We ran r2SCAN on Hg$_2$Be$_3$S$_3$Te$_2$ (#119) and found that its conventional cell volume (20 atoms) is 437.9 Å³.
When CuAgNiCo (#25) is calculated with EAM (force field), the volume of the unit cell is 52.29 Å³ and the number of atoms in the cell is 4.
We ran r2SCAN on Zn$_2$HfMg (#166) and found that its unit cell volume (hexagonal axes) is 4294 Å³ and its number of formula units Z is 60.
When Sn$_2$Ge$_3$Se$_2$Te$_3$ (#160) is calculated with r2SCAN, the cell volume (hexagonal axes) is 844.5 Å³ and the number of atoms in the cell is 30.
We ran optB88-vdW on CaRu2Ga3 (P6/mmm) and found that its conventional cell volume is 108.0 Å³ and its number of atoms in the cell is 6.
We ran r2SCAN on V6SiC4 (Cmcm) and found that its volume of the conventional unit cell is 447.0 Å³ and its number of atoms in the cell is 44.
We ran r2SCAN on AuLaSi (#47) and found that its conventional cell volume (Z = 2) is 140.0 Å³.
We ran r2SCAN+U on K6Cu5O6 (Cmmm) and found that its cell volume is 664.4 Å³ and its number of formula units Z is 2.